Computed values

Task: estimate the r²SCAN+rVV10 result for cubic In3 La1 (space group Pm-3m, cubic).
Answer: unit-cell volume 106.3 Å³ and number of formula units Z 1

Q: What does r2SCAN meta-GGA give for tetragonal Ni1 Sb1 Sn2 Sr1 (space group I4mm, tetragonal)?
A: The cell volume V is 248.5 Å³, the number of formula units Z is 2 and the volume per atom is 24.85 Å³.

Q: What does MS2 give for trigonal K1 Sc1 Te2 (space group P-3m1, trigonal)?
A: The conventional cell volume (Z = 1) is 130.9 Å³.

Task: estimate the r2SCAN meta-GGA result for monoclinic Ba1 Ca6 O12 Pd3 (space group C2, monoclinic).
Answer: conventional cell volume 579.5 Å³ and number of formula units Z 2

Q: What does LAK give for tetragonal Nb1 Ni1 Ta1 (space group P4/nmm, tetragonal)?
A: The cell volume (Z = 2) is 97.41 Å³.

Task: estimate the HSE06 hybrid DFT result for Ba2AgCuAs2 (space group P-6m2).
Answer: volume of the conventional unit cell (6 atoms) 160.6 Å³

Q: What does r2SCAN meta-GGA give for trigonal Te2 Ti1 Tl1 (space group P-3m1, trigonal)?
A: The cell volume V (Z = 1) is 117.3 Å³.

Task: estimate the r2SCAN meta-GGA result for tetragonal Pd1 Ru3 Y4 (space group P4/mmm, tetragonal).
Answer: unit cell volume 159.1 Å³, number of atoms in the cell 8 and volume per atom 19.89 Å³

Task: estimate the MACE-MPA-0 (machine-learned potential) result for Ni2Pd4Ge3 (space group Amm2).
Answer: volume of the conventional unit cell 260.3 Å³ and number of atoms in the cell 18

Task: estimate the MS2 result for TiNbAlN (space group P-6m2).
Answer: cell volume V (Z = 2) 108.1 Å³

Task: estimate the PBE+D3(BJ) result for trigonal Mo1 S1 Se1 (space group P3m1, trigonal).
Answer: unit cell volume (Z = 4) 221.3 Å³

Task: estimate the DFT (PBE) result for tetragonal Br5 Cs1 Tl4 (space group P4/m, tetragonal).
Answer: unit cell volume (10 atoms) 353.8 Å³